Simulation summary

Calculations on triclinic PHI2 (space group P-1) with optB86b-vdW yield a mass density of 4.34 g/cm^3 and an energy above the lowest-energy combination of other phases of 18 meV/atom.